Simulation summary

Within DFT-r2SCAN, CaB₄(001) surface in P4/mbm (terminated by 2 Ca over B and, on the other side, terminated by B over 6 B) is found to have a γ_avg of 2.21 J/m² and a mean direction-averaged surface stress (tensile positive) of -0.8 N/m. Within r²SCAN with spin–orbit coupling, holes in K2NaAlF6 in Fm-3m (remark: The holes are so heavy that they may hop rather than move in bands, which the calculation assumes) is found to have a S (300 K, doping 1e+18 cm⁻³) of 829 uV/K, a S (300 K, doping 1e+19 cm⁻³) of 631 uV/K, a S (300 K, doping 1e+20 cm⁻³) of 432 uV/K and a S (300 K, doping 1e+21 cm⁻³) of 235 uV/K.